rMS-RPBEl gives Te1 Tl2 [P-3m1, #164] a unit cell volume (3 atoms) of 115.8 Å³ and a volume per atom of 38.60 Å³. PBEsol predicts that Lu2 Se1 Si1 [R-3m, #166] has a unit cell volume (hexagonal axes, 12 atoms) of 264.7 Å³ and a volume per atom of 22.06 Å³.